compound & symmetry & method & average DOS within approximately ±0.4 eV of the Fermi level [states/eV per atom] \\
\hline
Pt7Cu5 & P4mm & r2SCAN+SOC & 0.912 \\